G0W0@r²SCAN predicts that TaW3 (Immm) has an excited-electron lifetime at 2 eV from one-shot GW of 19.6 fs, a λ_IMFP of electrons at an energy of 2 eV (G0W0) of 14.0 nm, a λ_IMFP of electrons at an energy of 5 eV (G0W0) of 1.4 nm, a G0W0 hole lifetime at 2 eV of 11.5 fs and a hot-hole inelastic mean free path λh at 2 eV from one-shot GW of 5.0 nm.